Calculated properties

Calculations on Co$_{9}$Ti$_{4}$ in R$\bar{3}$m with r2SCAN yield a cell volume V (hexagonal axes, 39 atoms) of 482.4 Å³. With PBEsol, we obtain for Mn$_{2}$Sr$_{2}$O$_{5}$ in Pbam (remark: not the ground state) a unit-cell volume (Z = 2) of 223.7 Å³. With r2SCAN, we obtain for BiNbO4 in Pbcn a unit cell volume of 340.3 Å³ and a number of atoms in the cell of 24. Calculations on AlGaAsSb in R3m with PET-OMAD-S (machine-learned potential) yield a unit cell volume (hexagonal axes, 12 atoms) of 311.2 Å³. Calculations on K2NaVO4 in I-4 with r2SCAN yield a unit cell volume of 265.4 Å³ and a number of atoms in the cell of 16. Calculations on Al$_{3}$CuRu$_{2}$ in Cmmm with PET-OMat-S (machine-learned potential) yield a cell volume (12 atoms) of 160.8 Å³. With PBEsol, we obtain for RhHfGe in P$\bar{6}$2m a unit cell volume (9 atoms) of 144.0 Å³ and a volume per atom of 16.00 Å³. Calculations on Al$_{5}$NiPt$_{3}$ in P3m1 with PBEsol yield a unit-cell volume (9 atoms) of 149.5 Å³. With PBE, we obtain for PbPtH6 in R-3m a unit-cell volume (hexagonal axes) of 252.8 Å³, a number of atoms in the cell of 24 and a volume per atom of 10.54 Å³. Calculations on TiSnO4 in Cmmm with SevenNet-0 (machine-learned potential) yield a volume of the conventional unit cell of 139.9 Å³ and a number of atoms in the cell of 12. With PBEsol, we obtain for WLi$_{2}$OF$_{5}$ in Cm a cell volume of 191.9 Å³, a number of formula units Z of 2 and a volume per atom of 10.66 Å³. With r2SCAN, we obtain for MoNbCo$_{2}$O$_{8}$ in P1 a unit-cell volume (12 atoms) of 145.3 Å³. With r2SCAN+rVV10, we obtain for Na3CuSnSe4 in P21/c a volume of the conventional unit cell (36 atoms) of 888.8 Å³. With r2SCAN, we obtain for W$_{7}$Ti$_{2}$La$_{4}$O$_{27}$ in Cmmm a unit cell volume of 1055 Å³ and a number of atoms in the cell of 80. With r2SCAN, we obtain for PdNi$_{2}$Se$_{4}$ in Cmmm a unit-cell volume of 252.3 Å³, a number of formula units Z of 2 and a volume per atom of 18.02 Å³. With rev-vdW-DF2, we obtain for MoOBr$_{4}$ in P1 a unit cell volume of 154.1 Å³ and a number of formula units Z of 1.